Calculated properties

## ordered Zn0.5Cd0.5GeP1.5As0.5 (space group P1)
MACE-MPA-0 (machine-learned potential) results
conventional cell volume: 180.5 Å³
number of atoms in the cell: 8

## PtNaSi (space group P213)
r²SCAN results
conventional cell volume (Z = 4): 260.5 Å³
volume per atom: 21.71 Å³

## PtPd3Y4 (space group Pmm2)
r²SCAN results
conventional cell volume (Z = 1): 178.1 Å³

## Al2Co2Sc (space group I4/mmm)
r²SCAN results
conventional cell volume (Z = 2): 150.5 Å³
volume per atom: 15.05 Å³

## PbIO2Cl (space group I4mm)
rev-vdW-DF2 results
conventional cell volume: 203.2 Å³
number of formula units Z: 2

## Sb3GaP4 (space group P3m1)
HSE results
conventional cell volume (8 atoms): 255.4 Å³

## MgCs2Cl4 (space group I4/mmm)
r²SCAN results
conventional cell volume (Z = 2): 439.3 Å³

## SnSi3C2Ge2 (space group P3m1)
PBEsol+D3 results
conventional cell volume: 134.0 Å³
number of atoms in the cell: 8

## beta-tin
DFT-LDA results
conventional cell volume: 104.1 Å³
number of atoms in the cell: 4
volume per atom: 26.03 Å³

## CaLi2OS (space group P63/mmc)
r2SCAN+rVV10 results
conventional cell volume (Z = 2): 154.1 Å³
volume per atom: 15.41 Å³

## Cd3Bi2I12 (space group P622)
r2SCAN+rVV10 results
conventional cell volume (Z = 1): 1073 Å³
volume per atom: 63.11 Å³

## CuAu-ordered Ga2PAs (space group P-4m2)
GGA-PBEsol results
conventional cell volume: 85.32 Å³
number of atoms in the cell: 4

## Zn5SnS3Se3 (space group P3m1)
MACE-MPA-0 (machine-learned potential) results
conventional cell volume (Z = 1): 286.8 Å³

## Ir6Ta7B8 (space group P6/m)
r²SCAN results
conventional cell volume (Z = 1): 249.7 Å³

## Ni3Li3TeO8 (space group R-3m)
SevenNet-0 (machine-learned potential) results
conventional cell volume (hexagonal axes): 462.2 Å³
number of formula units Z: 3

## CdZnSnSe4 (space group I-4)
r²SCAN results
conventional cell volume: 384.8 Å³
number of atoms in the cell: 14

## MnCoPt3Ni3 (space group P-4m2)
DFT-LDA results
conventional cell volume (8 atoms): 98.02 Å³

## MnGeO3 (manganese metagermanate) (space group Pbca)
BLYP results
conventional cell volume: 1059 Å³
number of formula units Z: 16

## Ru3Lu2Si5 (space group Ibam)
r²SCAN results
conventional cell volume (40 atoms): 630.8 Å³

## NbLi3S4 (space group P-43m)
GGA-PBE results
conventional cell volume (8 atoms): 227.0 Å³
volume per atom: 28.37 Å³

## BiTaO4 (bismuth tantalate) (space group Pnna)
HSE results
conventional cell volume: 333.4 Å³
number of atoms in the cell: 24

## ZnCd2CaTe4 (space group R3m)
GGA-PBEsol results
conventional cell volume (hexagonal axes, 24 atoms): 825.7 Å³

## HfMg2Se4 (space group P4122)
r2SCAN+rVV10 results
conventional cell volume (28 atoms): 686.0 Å³
volume per atom: 24.50 Å³

## IrTi2Si2 (space group C2/m)
GGA-PBEsol results
conventional cell volume (Z = 4): 294.4 Å³

## YBa5C6 (space group C2/m)
MACE-MPA-0 (machine-learned potential) results
conventional cell volume (24 atoms): 589.9 Å³

## CaRbCsBr4 (space group I4mm)
DFT-LDA results
conventional cell volume (Z = 2): 508.6 Å³

## Cs2Co2PtTe6 (space group P21/c)
GGA-PBEsol results
conventional cell volume (Z = 2): 680.7 Å³
volume per atom: 30.94 Å³

## Ni3Y2P4 (space group P-4m2)
r²SCAN results
conventional cell volume: 136.0 Å³
number of atoms in the cell: 9

## RbZn2BO3Cl2 (space group R32)
AM05 results
conventional cell volume (hexagonal axes, 27 atoms): 590.2 Å³
volume per atom: 21.86 Å³

## In3Ga2B2N7 (space group R3m)
PET-OMAD-S (machine-learned potential) results
conventional cell volume (hexagonal axes, 42 atoms): 484.4 Å³

## Sn2PbZn3As5P (space group I212121)
PET-MAD-S 1.6 (machine-learned potential) results
conventional cell volume: 1214 Å³
number of atoms in the cell: 48

## Mo2W2Nb (space group Fmmm)
PET-MAD-S 1.6 (machine-learned potential) results
conventional cell volume: 326.0 Å³
number of atoms in the cell: 20
volume per atom: 16.30 Å³